First-principles data

Q: What does r2SCAN+rVV10 give for Al16Zn8MnW6V [#6]?
A: The volume of the conventional unit cell is 460.8 Å³ and the number of atoms in the cell is 32.

Q: What does r2SCAN+rVV10 give for SiO2 [Cm]?
A: The unit cell volume is 1319 Å³, the number of formula units Z is 24 and the volume per atom is 18.32 Å³.

Task: estimate the PBE result for intermetallic NiRh2 [#71].
Answer: unit cell volume 78.42 Å³ and number of atoms in the cell 6

Q: What does r2SCAN give for intermetallic Th2Au2Zn [#127]?
A: The unit cell volume (10 atoms) is 246.6 Å³.

Q: What does PBEsol+D3(BJ) give for griceite (lithium fluoride)?
A: The volume of the conventional unit cell is 64.10 Å³ and the number of formula units Z is 4.

Q: What does revPBE give for C54-titanium disilicide?
A: The volume of the conventional unit cell (Z = 8) is 343.5 Å³.

Task: estimate the r2SCAN+rVV10 result for strontium niobium oxide (SrNb6O16) [#38].
Answer: volume of the conventional unit cell (Z = 2) 589.7 Å³ and volume per atom 12.82 Å³

Task: estimate the AM05 result for wurtzite AlP [P63mc].
Answer: cell volume (Z = 2) 83.06 Å³

Task: estimate the r2SCAN result for magnesium copper tin telluride (MgCu2SnTe4) [#121].
Answer: cell volume V 479.8 Å³ and number of formula units Z 2

Q: What does r2SCAN give for Hf3AlBiN2 [P2/m]?
A: The volume of the conventional unit cell (14 atoms) is 226.7 Å³.

Task: estimate the PBEsol result for niobium ruthenium arsenide (NbRuAs) [#216].
Answer: unit cell volume (12 atoms) 205.6 Å³

Task: estimate the vdW-DF2 result for Y2AlInO6 [Cm].
Answer: unit-cell volume 819.0 Å³ and number of formula units Z 6

Task: estimate the r2SCAN result for Mg2BeSi3N6 [P1].
Answer: unit cell volume (12 atoms) 117.4 Å³

Q: What does PBEsol give for intermetallic TaAg2 [#63]?
A: The volume of the conventional unit cell is 201.8 Å³ and the number of formula units Z is 4.

Q: What does LDA give for germanium(II) sulfide (GeS) [#51]?
A: The volume of the unit cell (4 atoms) is 100.4 Å³.

Q: What does PET-OMAD-S (machine-learned potential) give for titanium tungsten oxide (TiWO5) [#107]?
A: The unit-cell volume (Z = 2) is 243.3 Å³.